Computed values

NbIrCuPt intermetallic (space group No. 47); GGA-PBEsol; unit-cell volume (4 atoms) 57.72 Å³
LaPtGe2Si (space group No. 107); r²SCAN+SOC; unit-cell volume (10 atoms) 195.5 Å³; volume per atom 19.55 Å³
T2-MgAl2C2 (space group P-3m1); r²SCAN+rVV10; unit cell volume (5 atoms) 56.75 Å³
Ag7Au3Ga (space group P3m1); r²SCAN; conventional cell volume (11 atoms) 199.5 Å³; volume per atom 18.14 Å³
MnBO3 (space group No. 62); GGA-PBEsol; unit cell volume 179.0 Å³; number of formula units Z 4; volume per atom 8.950 Å³
scandium niobium oxide (ScNbO4) (space group No. 12); r²SCAN; unit cell volume 328.8 Å³; number of formula units Z 4
Ga4NAs2Sb (space group I-42m); B1WC; volume of the conventional unit cell (Z = 2) 319.1 Å³
copper zirconium phosphide (Cu2ZrP2) (space group No. 164); HSE; cell volume (Z = 1) 77.64 Å³